DFT results

rhombohedral Pb$_{2}$Ta$_{15}$O$_{32}$ (R$\bar{3}$) by MACE-MPA-0 (machine-learned potential) -> unit cell volume (hexagonal axes, 147 atoms) 1917 Å³
LiBa3OsO6 (R-3c) by r2SCAN -> volume of the conventional unit cell (hexagonal axes) 1032 Å³, number of formula units Z 6, volume per atom 15.63 Å³
Ga4Se3STe2 (Cm) by PET-MAD-S 1.6 (machine-learned potential) -> unit cell volume 563.4 Å³, number of formula units Z 2, volume per atom 28.17 Å³
Pd2Ag2Al (I4/mmm) by r2SCAN -> volume of the unit cell 155.1 Å³, number of atoms in the cell 10, volume per atom 15.51 Å³
CdZnS2 (P-4m2) by Stillinger-Weber (force field) -> unit cell volume 177.2 Å³, number of formula units Z 2
tetragonal BeMg$_{3}$O$_{4}$ (I$\bar{4}$2m) by PET-OMat-S (machine-learned potential) -> unit cell volume 172.3 Å³, number of atoms in the cell 16
tetragonal MgHfPt$_{2}$Sb$_{2}$ (I$\bar{4}$2d) by r2SCAN -> unit cell volume 509.3 Å³, number of formula units Z 4
orthorhombic WIr$_{2}$Be$_{9}$ (Pmmn) by r2SCAN -> cell volume (24 atoms) 228.0 Å³
hexagonal Na$_{3}$Li(O$_{2}$)$_{2}$ (P$\bar{6}$m2) by r2SCAN -> unit cell volume 90.48 Å³, number of formula units Z 1, volume per atom 11.31 Å³
NiH (Fm-3m) by PBE -> volume of the unit cell 51.56 Å³, number of atoms in the cell 8
high-pressure clinoenstatite (MgSiO$_{3}$) (C2/c) by r2SCAN+U -> unit cell volume (40 atoms) 404.0 Å³
cubic Nb$_{6}$PtAl (Pm$\bar{3}$) by r2SCAN -> cell volume (8 atoms) 138.3 Å³
orthorhombic SrLaScO$_{4}$ (Cmc2$_{1}$) by r2SCAN -> conventional cell volume 413.0 Å³, number of formula units Z 4
triclinic ZnCd$_{4}$S$_{4}$Se (P1) by SevenNet-0+D3(BJ) (machine-learned potential) -> unit-cell volume 246.4 Å³, number of formula units Z 1
Rb3NaRu2O8 (P-3m1) by r2SCAN -> unit cell volume 251.2 Å³, number of atoms in the cell 14, volume per atom 17.94 Å³
cubic ZnAl$_{2}$S$_{4}$ (Fd$\bar{3}$m) by r2SCAN -> unit cell volume 1005 Å³, number of atoms in the cell 56, volume per atom 17.94 Å³
WMoSSe3 (P3m1) by PBE+D3(BJ) -> cell volume 230.0 Å³, number of formula units Z 2
trigonal InGa$_{3}$Se$_{4}$ (P3m1) by SevenNet-l3i5+D3(BJ) (machine-learned potential) -> volume of the unit cell 205.6 Å³, number of formula units Z 1, volume per atom 25.70 Å³
monoclinic InAl$_{3}$O$_{6}$ (C2/m) by vdW-DF2 -> unit cell volume 234.2 Å³, number of formula units Z 2, volume per atom 11.71 Å³
Ba2TbInSe5 (Cmc21) by r2SCAN+rVV10 -> unit cell volume 1071 Å³, number of formula units Z 4
Mo3Ge (Pm-3m) by r2SCAN -> conventional cell volume (4 atoms) 61.06 Å³
monoclinic Nb$_{4}$Mo$_{8}$Ir$_{3}$Rh (Cm) by PBEsol -> unit cell volume 498.2 Å³, number of atoms in the cell 32, volume per atom 15.57 Å³
NiCo(SeO3)2 (P21/c) by r2SCAN -> volume of the conventional unit cell (Z = 2) 221.4 Å³, volume per atom 11.07 Å³
orthorhombic AgCuHgGeSe$_{4}$ (Ama2) by PET-OMat-S (machine-learned potential) -> volume of the unit cell (32 atoms) 832.3 Å³
tetragonal CdAc$_{2}$O$_{4}$ (I4/mmm) by LDA -> unit cell volume 225.5 Å³, number of atoms in the cell 14
CaCuIn (P-62m) by PET-OMat-S (machine-learned potential) -> volume of the conventional unit cell 202.4 Å³, number of formula units Z 3, volume per atom 22.49 Å³
InAuSb2 (Cmmm) by PBEsol -> unit cell volume 204.9 Å³, number of formula units Z 2
rhombohedral VReF$_{6}$ (R$\bar{3}$) by PBE -> unit-cell volume (hexagonal axes) 362.4 Å³, number of formula units Z 3
Ti2CuPd5 (I4/mmm) by HSE06 -> unit-cell volume (16 atoms) 234.6 Å³
tetragonal Sc$_{2}$NiGa (P4/mmm) by r2SCAN -> volume of the conventional unit cell 68.60 Å³, number of formula units Z 1
Rh2O3(II)-type Ga$_{2}$O$_{3}$ by r2SCAN -> unit cell volume (20 atoms) 187.6 Å³
C8H10O4 (P21) by r2SCAN+D3(BJ) -> volume of the conventional unit cell (Z = 2) 366.6 Å³